Co-Ni-Cu compound CoNi₁₂Cu₃ (P4/mmm)
functional: PBEsol+SOC
remark: another spin order may be lower
total spin moment: 8.05 μB per formula unit

Cu3InO6 (C2/m)
functional: r2SCAN
net moment per formula unit: 0.00 μB

Th-Mn-Al compound ThMn₄Al₈ (I4/mmm)
functional: r2SCAN
magnetic moment: 0.00 μB per formula unit

Ba4Cu3ReO12 (R-3m)
functional: PBEsol
net moment: 0.00 μB/formula unit

LuCo3B2 (P6/mmm)
functional: rVV10
total magnetic moment per formula unit: 0.00 μB

RbCuCl₂F (I4/mcm)
functional: r2SCAN
magnetic moment: 0.00 μB/formula unit

Ag₂SnSeS₂ (Cmc2₁)
functional: r²SCAN+rVV10
total magnetic moment: 0.00 μB per formula unit

MoMnIrGe (molybdenum manganese iridium germanide) (Imm2)
functional: PBEsol
remark: doubtful; another spin order may be lower
total spin moment: 2.13 μB per formula unit

MgV2O6 (P-3)
functional: r²SCANh
magnetic moment: 0.00 μB per formula unit

Ti₃GeO₈ (C222)
functional: r2SCAN
magnetic moment: 0.00 μB/formula unit

Fe-Co-Al compound FeCo₂Al₄ (I4/mmm)
functional: PBEsol
net magnetic moment: 0.12 μB/formula unit

Na₄CrO₄ (sodium chromium oxide) (P1̄)
functional: r2SCAN
remark: other calculations of this phase find no net moment
total spin moment per formula unit: 2.00 μB

AgZn₃ScSe₅ (silver zinc scandium selenide) (Pmn2₁)
functional: r²SCAN+rVV10
net magnetisation per formula unit: 0.00 μB

NiSeS (Pmn2₁)
functional: r2SCAN
magnetic moment per formula unit: 0.00 μB

Y₂BiI₂ (yttrium bismuth iodide) (P3̄m1)
functional: r²SCAN+rVV10
net magnetic moment: 0.00 μB per formula unit

LiFeTe₂ (lithium iron telluride) (P3̄m1)
functional: r2SCAN
total magnetic moment: 0.00 μB/formula unit

La-Pd compound LaPd (Cmcm)
functional: r²SCAN+rVV10
magnetic moment per formula unit: 0.00 μB

Cs2CuNbTe4 (Fddd)
functional: r²SCANh
net magnetisation per formula unit: 0.00 μB

rock-salt ScS
functional: r²SCAN+rVV10
total spin moment: 0.00 μB/formula unit

PbYb₂Cl₆ (lead ytterbium chloride) (P2₁/m)
functional: r2SCAN
net magnetisation per formula unit: 0.00 μB

TbHO (Pnma)
functional: PBE
remark: 4f moments left out
magnetic moment: 0.00 μB/formula unit

CuHf₄N₃ (copper hafnium nitride) (R3̄m)
functional: r²SCAN+rVV10
magnetic moment: 0.00 μB per formula unit

Ba-Sr-Hg compound Ba₂Sr₂Hg (I4/mmm)
functional: PBEsol
magnetic moment: 0.00 μB per formula unit

PtO(SeO4) (P212121)
functional: r²SCAN+rVV10
net magnetic moment: 0.00 μB/formula unit